Calculated properties

At the DFT-PBEsol level, cubic perovskite barium plumbate shows a cell volume V of 82.88 Å³ and a number of formula units Z of 1.

At the DFT-r2SCAN level, Y4Co19Ir in P-6m2 shows a cell volume V of 337.0 Å³ and a number of formula units Z of 1.

According to r²SCAN+U, spinel ZnFeCrO4 in Imma has a cell volume V (Z = 4) of 295.1 Å³.

According to DFT-r2SCAN, Fe5Pd in Cmmm has a cell volume V (12 atoms) of 149.9 Å³.

At the DFT-r2SCAN level, ZrTi2Si in Cmcm shows a cell volume V (Z = 4) of 284.0 Å³ and a volume per atom of 17.75 Å³.

At the r²SCAN+D3(BJ) level, TiSb4 in Ibam shows a cell volume V (Z = 4) of 493.3 Å³.

At the DFT-PBE level, PdPtSi2 in Pmn2_1 shows a cell volume V of 121.7 Å³ and a number of formula units Z of 2.

According to DFT-PBEsol, yavapaiite-type BaMoP2O8 has a cell volume V (Z = 2) of 339.8 Å³.

At the DFT (LDA) level, SnSi2 in Fm-3m shows a cell volume V of 263.9 Å³ and a number of formula units Z of 4.

At the DFT-r2SCAN level, yttrium(III) chloride in R-3c shows a cell volume V (hexagonal axes, 24 atoms) of 682.6 Å³ and a volume per atom of 28.44 Å³.

According to r²SCAN+rVV10, RbNaTl2Te4 in I422 has a cell volume V of 543.0 Å³, a number of atoms in the cell of 16 and a volume per atom of 33.94 Å³.

At the DFT-PBEsol level, Sr2Ca2Bi2S in I4/mmm shows a cell volume V of 460.5 Å³ and a number of formula units Z of 2.

At the r²SCAN+rVV10 level, Cs2FeSbSe4 in P-1 shows a cell volume V (16 atoms) of 555.2 Å³ and a volume per atom of 34.70 Å³.

At the DFT-PBEsol level, Ca2Pd3In in R-3m shows a cell volume V (hexagonal axes) of 355.2 Å³, a number of formula units Z of 3 and a volume per atom of 19.73 Å³.

At the DFT-r2SCAN level, Fe4Al3 in I4/mmm shows a cell volume V of 178.1 Å³, a number of atoms in the cell of 14 and a volume per atom of 12.72 Å³.

At the r²SCAN+rVV10 level, sodium cerate in C2/m shows a cell volume V of 336.5 Å³ and a number of formula units Z of 4.

At the SevenNet-l3i5 (machine-learned potential) level, Ti2Pt2NiCuAl2 in P-4m2 (remark: doubtful: it relaxed to a cell whose proportions differ from the given one's by over 8%) shows a cell volume V of 115.3 Å³, a number of formula units Z of 1 and a volume per atom of 14.41 Å³.

According to DFT-r2SCAN, AuGa4AlSb6 in P3m1 has a cell volume V (Z = 1) of 347.4 Å³.

According to DFT-r2SCAN, Ga5AlPAs5 in P3m1 has a cell volume V (12 atoms) of 268.1 Å³.

At the GFN1-xTB (tight binding) level, zinc-blende aluminium phosphide in F-43m shows a cell volume V of 172.0 Å³ and a number of atoms in the cell of 8.

According to DFT-r2SCAN, Y2ThRu6 in C2/c has a cell volume V (Z = 8) of 1295 Å³.

According to rVV10+SOC, Mg2Hg2STe3 in Pmm2 has a cell volume V of 260.4 Å³ and a number of atoms in the cell of 8.

At the DFT-r2SCAN level, MgRuGa in Amm2 shows a cell volume V (12 atoms) of 177.3 Å³ and a volume per atom of 14.77 Å³.

At the r²SCAN+rVV10 level, ScFe in Pm-3m shows a cell volume V (Z = 1) of 33.63 Å³ and a volume per atom of 16.82 Å³.